| crystal | space group | system | method | result |
|---|---|---|---|---|
| ZnGeO₃ | #62 | - | r2SCAN | elastic constant (C11) 433 GPa; elastic constant (C12) 153 GPa; elastic constant (C13) 162 GPa; elastic constant (C22) 372 GPa; elastic constant (C23) 135 GPa; elastic constant (C33) 396 GPa |
| La₂SnS₅ (100) | #55 | outermost layer S, subsurface S and La | r2SCAN | calculated gap at face 0.20 eV |
| VO₂Te | #12 | - | r2SCAN+U | unscreened plasma energy of free electrons 5.67 eV; least unscreened plasma energy over polarisations 1.44 eV; lowest plasmon 10.57 eV; plasmonic quality −ε1/ε2 at 633 nm 1.1; sunlight absorbed by an opaque piece 38 % |
| Cs3AuSe2 | R-3c | - | r2SCAN+rVV10 | nearest neighbours (Au–Se) 2.43 Å; nearest neighbours (Cs–Se) 3.59 Å |